formula, symmetry, system, method, remark, result, measured
TaNbBC, Cmcm, -, RPBE, -, RPBE ΔE_ads(*H) -0.44 eV, -
SiSn2Te6, C2/c, -, r2SCAN+rVV10, -, largest principal value of the r2SCAN BTE lattice thermal conductivity tensor at 300 K 0.68 W/(m K), -
ZnGa2SeS3, P1, -, r2SCAN meta-GGA, -, elastic constant C11 72.9 GPa; elastic constant C12 34.8 GPa; elastic constant C13 38.8 GPa; elastic constant C22 72.5 GPa; elastic constant C23 38.6 GPa; elastic constant C33 78.8 GPa, -
Ga2Hf2Pt, C2/m, "(001) surface, 8.6 Å thick", GGA-PBEsol, -, electronic DOS in a window of about ±0.2 eV centered on the Fermi energy 0.652 states/eV per atom, -
α-ZrNCl, Pmmn, -, r2SCAN+rVV10, -, electric field gradient V_zz at Zr 8.16 ×10²¹ V/m²; η_Q(Zr) 0.38; magnitude of e²qQ/h at the Zr site 34.7 MHz; highest nuclear quadrupole resonance frequency of zirconium 10.1 MHz; electric field gradient V_zz at N 0.55 ×10²¹ V/m²; η_Q(N) 0.30, -
Heusler AlRu2Ta, -, -, r2SCAN meta-GGA, -, average QTAIM charge of Ru -1.64 e; average QTAIM charge of Ta 1.41 e; average QTAIM charge of Al 1.88 e, -
B12C2Mg, Imma, "(011) surface, outermost layer 2 B, subsurface Mg, from the bulk band edges", r2SCAN meta-GGA, -, surface electron affinity (EA) 3.0 eV, -
Na2Pb(CO3)2, R-3, -, r2SCAN meta-GGA, -, electric field gradient V_zz at Na -0.178 ×10²¹ V/m²; η_Q(Na) 0.00; magnitude of e²qQ/h at the Na site 0.447 MHz; highest nuclear quadrupole resonance frequency of sodium 0.223 MHz; electric field gradient V_zz at Pb -13.1 ×10²¹ V/m²; η_Q(Pb) 0.00, -
matlockite-type PbBrF(001) grown on cubic ZnGa2O4(100), -, -, r2SCAN+rVV10, -, shortest nearest-neighbour distance across the interface 2.45 Å; interface dipole Δ -0.210 eV, -
B2Mn5Mo2V, P4/mbm, -, r2SCAN meta-GGA, -, calculated band gap 0.0 eV, -
AlCoGaO4, P4122, 300 K, r2SCAN+U, -, cubic-to-harmonic force ratio in percent at classical thermal displacements 14; percent 4-phonon contribution to τ⁻¹ of heat-carrying phonons 2; percentage of κ_lat carried by phonon coherences 3, -
LiSn2Te3, P-3m1, -, r2SCAN+rVV10, -, mass density 6.05 g/cm³; decomposition energy ΔE_d (compound minus competing phases) 15 meV per atom; E_coh 3.15 eV/atom; DOS at the Fermi level 0.42 per eV per atom, -
KSe4Sm, P4/nbm, -, r2SCAN+rVV10, -, electron mass m* in the basal (ab) plane 0.35 m_0; electron effective mass along c 4.3 m_0, -
"amorphous silicon barium oxynitride (Ba/(Si+Ba) = 0.37, N/(N+O) = 0.51)", -, -, r2SCAN+rVV10, a learned potential made the glass, mean Born effective charge (BEC) on barium atoms 2.68 e; mean Born effective charge (BEC) on nitrogen atoms -2.36 e; mean Born effective charge (BEC) on oxygen atoms -2.04 e; mean Born effective charge (BEC) on silicon atoms 2.96 e, -
cesium nitrate (CsNO3), R3m, -, r2SCAN+rVV10, -, formation energy from the elements -1.1 eV/atom, CsNO3 (P31): formation enthalpy = -494 kJ/mol (298 K)
IK2Na2O6, C2/m, -, r2SCAN meta-GGA, -, E_hull 80 meV per atom; E_coh 3.24 eV/atom; mass density 3.32 g/cm³; heat of formation with spin-orbit effects included -1.218 eV/atom, -